First-principles data

Within r2SCAN+rVV10, NaTl2PS4 in I-42m is found to have a unit-cell volume of 395.5 Å³, a number of formula units Z of 2 and a volume per atom of 24.72 Å³.
Within r2SCAN+rVV10, monoclinic Ag3CsSe2 in C2/m is found to have a unit-cell volume (24 atoms) of 614.1 Å³.
AlBNSb in P3m1 was studied in r²SCAN, where its unit-cell volume equals 58.06 Å³, its number of atoms in the cell equals 4 and its volume per atom equals 14.52 Å³.
RbSc(SeO3)2 in P63mc was studied in r2SCAN0, where its unit-cell volume equals 331.6 Å³, its number of formula units Z equals 2 and its volume per atom equals 16.58 Å³.
Within r²SCAN, YCuGa in C2/m is found to have a unit-cell volume of 226.1 Å³ and a number of formula units Z of 4.
Within r²SCAN, monoclinic N5Ti8 in C2/m is found to have a unit-cell volume (Z = 2) of 301.1 Å³.
Within r²SCAN, cubic FeN in F-43m is found to have a unit-cell volume of 87.60 Å³ and a number of formula units Z of 4.
rhombohedral Cd6HgSe3Te4 in R3m was studied in r²SCAN, where its unit-cell volume (hexagonal axes) equals 1364 Å³, its number of atoms in the cell equals 42 and its volume per atom equals 32.47 Å³.
elpasolite Cl6Cs2FeNa was studied in r2SCAN+U+rVV10, where its unit-cell volume equals 1082 Å³ and its number of atoms in the cell equals 40.
Within r²SCAN, monoclinic O5PbSn2 in C2/m is found to have a unit-cell volume (Z = 4) of 435.2 Å³.
Within PET-OMat-S (machine-learned potential), cubic CN3Ti4 in Pm-3m is found to have a unit-cell volume (Z = 1) of 77.99 Å³ and a volume per atom of 9.749 Å³.
Within HSE06+D3, rhombohedral COSc2 in R-3m is found to have a unit-cell volume (hexagonal axes) of 138.2 Å³ and a number of atoms in the cell of 12.
Within PET-MAD-S 1.6 (machine-learned potential), trigonal AlF6InPb in P312 is found to have a unit-cell volume of 159.8 Å³, a number of atoms in the cell of 9 and a volume per atom of 17.76 Å³.
Ta3Co2In3 in P-62m was studied in GGA-PBEsol, where its unit-cell volume equals 133.5 Å³ and its number of formula units Z equals 1.
Within r²SCAN, Hf3C2Sb in P63/mmc is found to have a unit-cell volume of 187.2 Å³ and a number of atoms in the cell of 12.
Within r²SCAN, AgBi16Zr15O56 in P1 is found to have a unit-cell volume of 1308 Å³ and a number of formula units Z of 1.
Within r2SCAN+rVV10, NaCl-type MgTe is found to have a unit-cell volume (8 atoms) of 208.1 Å³ and a volume per atom of 26.01 Å³.
orthorhombic H5LaRu in Immm was studied in r²SCAN, where its unit-cell volume equals 135.1 Å³ and its number of atoms in the cell equals 14.
Within r2SCAN+D3(BJ), InGaAlS3 in Cm is found to have a unit-cell volume of 556.3 Å³ and a number of formula units Z of 4.
cubic Al2PdPt in Fm-3m was studied in r²SCAN, where its unit-cell volume equals 228.6 Å³ and its number of formula units Z equals 4.
Within PBEsol+D3(BJ), tetragonal BeHg3Te4 in P-4m2 is found to have a unit-cell volume (Z = 1) of 239.3 Å³ and a volume per atom of 29.91 Å³.
Within r²SCAN, orthorhombic CN3Zr4 in Cmmm is found to have a unit-cell volume (16 atoms) of 197.0 Å³.
Within OFR2, tetragonal Cr5In2Ti in P-4m2 is found to have a unit-cell volume (Z = 1) of 112.1 Å³.
monoclinic Ag5BiO5 in C2/m was studied in MACE-MPA-0 (machine-learned potential), where its unit-cell volume (22 atoms) equals 334.5 Å³.
Within MACE-MPA-0 (machine-learned potential), Ti3V5Cr16 in P-43m is found to have a unit-cell volume (Z = 1) of 310.9 Å³ and a volume per atom of 12.96 Å³.
Ce3EuErN5 in P21/m was studied in r²SCAN, where its unit-cell volume (40 atoms) equals 634.4 Å³ and its volume per atom equals 15.86 Å³.
Within SevenNet-0 (machine-learned potential), hexagonal AsCd2F in P-6m2 is found to have a unit-cell volume of 96.00 Å³ and a number of formula units Z of 1.
RuRh3Ga4 in P4/mmm was studied in GGA-PBEsol, where its unit-cell volume (Z = 1) equals 107.1 Å³.
Within r2SCAN+D4, AlSiSe3 in P-31m is found to have a unit-cell volume (Z = 2) of 229.2 Å³.
Within GGA-PBEsol, Zn8S3Se5 in R3m is found to have a unit-cell volume (hexagonal axes) of 1017 Å³ and a number of formula units Z of 3.
tetragonal Au4ClN in I-4m2 was studied in r²SCAN, where its unit-cell volume equals 222.9 Å³ and its number of atoms in the cell equals 12.
orthorhombic Mg2O6SiZr in Pmm2 was studied in MACE-MPA-0+D3(BJ) (machine-learned potential), where its unit-cell volume (Z = 1) equals 120.7 Å³.